Simulation summary

## rhombohedral KBe₂BO₃F₂ in R-3c
MACE-MPA-0 (machine-learned potential) results
unit cell volume (hexagonal axes): 690.2 Å³
number of atoms in the cell: 54

## rhombohedral Zr₅C₂O₃ in R-3m
DFT-LDA results
cell volume (hexagonal axes, Z = 3): 356.0 Å³
volume per atom: 11.87 Å³

## MgYZn2Ga in I-4m2
DFT (PBEsol) results
unit cell volume (Z = 2): 187.6 Å³

## rhombohedral Hg₄CdS₅ in R3m
PET-MAD-S 1.6 (machine-learned potential) results
volume of the conventional unit cell (hexagonal axes): 780.1 Å³
number of formula units Z: 3
volume per atom: 26.00 Å³

## hexagonal Hf₆Sn₂P in P-62m
r2SCAN meta-GGA results
unit-cell volume (9 atoms): 184.6 Å³

## trigonal Li₂SnCl₆ in P-31m
r2SCAN+rVV10 results
unit cell volume: 201.3 Å³
number of atoms in the cell: 9

## cubic IrGe in P2₁3
MACE-MPA-0 (machine-learned potential) results
volume of the unit cell (8 atoms): 117.4 Å³

## tetragonal Ga₂SbP in I-42d
r2SCAN+rVV10 results
unit cell volume: 381.6 Å³
number of formula units Z: 4

## L12 Ni₃Si
DFT (PBEsol) results
conventional cell volume (Z = 1): 41.43 Å³

## LiRbK2OI2 in I4mm
SCAN+rVV10 results
volume of the conventional unit cell (14 atoms): 463.1 Å³
volume per atom: 33.08 Å³

## W17O47 in P2/m
r2SCAN meta-GGA results
cell volume V (64 atoms): 860.2 Å³
volume per atom: 13.44 Å³

## K2Zn3Te4 in Ibam
r2SCAN+rVV10 results
conventional cell volume (36 atoms): 1111 Å³

## monoclinic Cs₂TlInCl₄ in P2/m
DFT-LDA results
unit cell volume: 268.4 Å³
number of atoms in the cell: 8

## orthorhombic TiMnFePt in Pmmm
DFT (PBEsol) results
unit cell volume (Z = 1): 53.10 Å³
volume per atom: 13.27 Å³

## hexagonal MnSb
DFT (PBE) results
unit-cell volume: 81.12 Å³
number of formula units Z: 2

## orthorhombic ThSe₂ in Pnma
r2SCAN+rVV10 results
unit-cell volume: 305.3 Å³
number of atoms in the cell: 12